Calculated properties

Q: What does DD-RSH-CAM give for S on Cd's site in Cd4BeS5 (I-4)?
A: The E(1+/0) - E_VBM is 0.97 eV, the donor ionization energy (1+/0) is 2.17 eV, the E(0/2-) - E_VBM is 2.44 eV and the E_CBM - E(0/2-) is 0.70 eV.

Q: What does HSE give for P(O) in amorphous SnO2 (mean over sites) (remark: this method missed its lab check; a learned potential made the glass; only 3 of 6 sites gave a value)?
A: The E_vert(-1→0) referenced to the valence band maximum is 1.44 eV and the E_c − E_vert(-1→0) is 0.85 eV.

Q: What does r2SCAN + spin-orbit coupling give for Mn2Ni5Sn (Pbam)?
A: The spin contribution to the magnetization is 1.20 T.

Q: What does r2SCAN with HSE06 band edges give for a PtAl2/6H-SiC(0001) Schottky contact (remark: this method failed its lab check)?
A: The electron barrier height is 1.40 eV and the hole barrier height is 1.51 eV.

Q: What does r²SCAN give for Na3H2I (Immm)?
A: The first-neighbor distance r(Na–H) is 2.31 Å and the first-neighbor distance r(Na–I) is 3.19 Å.

Task: estimate the r²SCAN result for Mg3Rh4Zn (R-3m).
Answer: unscreened plasma frequency 6.11 eV, v_F,rms 6.68 ×10⁵ m/s, ρ_0 × λ 9.16 ×10⁻¹⁶ Ω m², minimum plasma frequency 5.87 eV, largest principal value of ω_p 6.22 eV and resistivity scaling figure of merit ρλ for the best axis 8.89 ×10⁻¹⁶ Ω m²

Task: estimate the r²SCAN result for the (100) surface of SrHo2S4 (Pnma) (ending in Sr over S, from the bulk band edges) (remark: 4f levels left out).
Answer: CBM depth below vacuum 2.7 eV

Task: estimate the HSE12s result for ZrIr2Zn (P4/mmm).
Answer: Debye temperature (elastic) 328.9 K

Q: What does r²SCAN give for KSCN (Pbcm)?
A: The K_0 is 19 GPa.

Task: estimate the r2SCAN+rVV10 shifted to the HSE06 gap result for C22H18Ag4N4O8 (P-1).
Answer: refractive index n at 22° from [100] (λ = 589 nm) 1.73, refractive index at 589 nm at 55° to the c axis 1.97 and refractive index n at 29° from [010] (λ = 589 nm) 2.09

Task: estimate the r2SCAN + spin-orbit coupling result for hole carriers in OsGe2 (C2/m) (remark: The undoped crystal's own electrons and holes change the coefficient by 10 μV/K or more up to 10²⁰ per cm³ at 300 K, up to 10²⁰ at 600 K and up to 10²¹ at 900 K, and the second set's often at heavier doping and lower temperature too. Those values hang on the overlap, and on giving electrons and holes the same relaxation time. HSE06 gives these bands a gap of 0.22 eV).
Answer: S at carrier concentration 1e+18 cm⁻³ and T = 900 K 41 μV/K, S at carrier concentration 1e+19 cm⁻³ and T = 900 K 43 μV/K, S at carrier concentration 1e+20 cm⁻³ and T = 900 K 59 μV/K and S at carrier concentration 1e+21 cm⁻³ and T = 900 K 98 μV/K

Q: What does r2SCAN+rVV10 give for Se2S (P1)?
A: The energy offset between the first and second valence bands is 0.21 eV.